DFT results

crystal; space group; functional; result
GaAl4NAs4; Imm2, orthorhombic; GFN1-xTB (tight binding); "cell volume V 393.0 Å³; number of formula units Z 2"
InAs; -; DFT-r2SCAN; "cell volume V 228.1 Å³; number of formula units Z 4; volume per atom 28.51 Å³"
BaLaMg2; Pmm2, orthorhombic; DFT-r2SCAN; "cell volume V 140.9 Å³; number of formula units Z 1; volume per atom 35.22 Å³"
KNa2Cu3P2; R-3m, rhombohedral; DFT-r2SCAN; "cell volume V (hexagonal axes) 466.6 Å³; number of atoms in the cell 24; volume per atom 19.44 Å³"